DFT results

[DFT (r2SCAN)] Bi3O2(PO4)2 [P-1, No. 2]: K/G = 1.64, longitudinal sound velocity v_L = 4.22 km s⁻¹, shear wave velocity = 2.45 km s⁻¹, average speed of sound = 2.72 km s⁻¹, Debye temperature θ_D = 343 K, minimum lattice thermal conductivity κ_min = 0.91 W m⁻¹ K⁻¹
[DFT (r2SCAN)] Sc2RhAu [P4/mmm, No. 123]: shortest Sc–Au bond length = 2.86 Å, shortest Sc–Rh bond length = 2.86 Å
[r2SCAN+rVV10] AgCr2Te4 [Fd-3m, No. 227], neutral Ag vacancy, Ag-rich: ΔE_f without atomic relaxation = 0.79 eV, change in total magnetization = -0.4 μB
[DFT (r2SCAN)] La2AgAl2 [C2/m] (remark: metallic, and in good metals electrons carry most of the heat): K/G = 2.30, longitudinal sound velocity v_L = 3.73 km s⁻¹, shear wave velocity = 1.96 km s⁻¹, average speed of sound = 2.19 km s⁻¹, Debye temperature θ_D = 219 K, minimum lattice thermal conductivity κ_min = 0.48 W m⁻¹ K⁻¹
[DFT (r2SCAN)] RhSbP [P21/c], at 300 K: ω at 50% κ_ph accumulation (100 nm grains) = 91 cm-1, ω at 90% κ_ph accumulation (100 nm grains) = 168 cm-1
[r2SCAN+rVV10] C9H4Cl6O4 [P2_1, No. 4]: slope of E_g versus pressure = -56.2 meV/GPa, calculated bandgap volume deformation potential α_V = 0.65 eV, calculated direct-gap volume deformation potential a_V = 0.74 eV, K = 11.5 GPa
[hybrid DFT (HSE06)] (010)-oriented ordered MgSe0.8S0.2 surface [Immm, No. 71], terminated by Mg5Se4S over Mg5Se4S, from the bulk band edges: surface electron affinity χ = 2.76 eV
[DFT (r2SCAN)] AmHg2Cd [Fm-3m, No. 225]: occupation n_4d per Cd atom = 10, occupied Cd 4d band centre relative to E_F = -9.11 eV